Simulation summary

[HSE06 hybrid DFT] Sr3Ga4O9 [P-1], XPS Ga 2p3/2 signal: binding energy EB (E_VBM = 0) = 1111.67 eV